Q: What does DFT-r2SCAN give for InScAu<sub>2</sub>Si<sub>2</sub> (space group P-6m2, #187)?
A: The calculated density is 9.214 g cm⁻³, the average nearest-neighbor distance is 2.631 Å, the lattice parameter a is 4.212 Å, the cell parameter along the c axis is 7.153 Å and the ⟨d⟩ from the In site to its 14 NNs is 3.182 Å.

Q: What does DFT-r2SCAN give for SrMg<sub>2</sub>UN<sub>4</sub> (space group Fmm2, #42)?
A: The calculated density is 6.54 g cm⁻³, the ΔE vs. competing phases is 163 meV atom⁻¹ and the cohesive energy is 4.87 eV/atom.

Task: estimate the DFT-r2SCAN result for Sr<sub>2</sub>CoTeSe<sub>5</sub> (space group P2<sub>1</sub>, #4).
Answer: calculated density 4.95 g cm⁻³, ΔE vs. competing phases 66 meV atom⁻¹, cohesive energy 3.69 eV/atom and electronic density of states at the Fermi level N(E<sub>F</sub>) 0.16 per eV per atom

Q: What does DFT-r2SCAN give for MgMoN<sub>2</sub> (space group P-6m2, #187)?
A: The calculated density is 6.32 g cm⁻³, the ΔE vs. competing phases is 42 meV atom⁻¹ and the cohesive energy is 5.25 eV/atom.

Task: estimate the DFT-r2SCAN result for palladium metaarsenate (PdAs<sub>2</sub>O<sub>6</sub>) (space group P-31m, #162).
Answer: calculated density 6.15 g cm⁻³ and ΔE vs. competing phases -22 meV atom⁻¹

Q: What does DFT-r2SCAN give for CrFe11Si4 (space group P4mm)?
A: The calculated density is 7.22 g cm⁻³, the cohesive energy is 4.74 eV/atom and the electronic density of states at the Fermi level N(E<sub>F</sub>) is 0.577 per eV per atom.

Q: What does r2SCAN+rVV10 give for Ta<sub>3</sub>WS<sub>8</sub> (space group Imm2, #44)?
A: The calculated density is 7.13 g cm⁻³.

Q: What does DFT-r2SCAN give for D024 ThPd<sub>3</sub>?
A: The calculated density is 12.36 g cm⁻³, the ΔE vs. competing phases is -100 meV atom⁻¹, the cohesive energy is 5.51 eV/atom and the electronic density of states at the Fermi level N(E<sub>F</sub>) is 0.22 per eV per atom.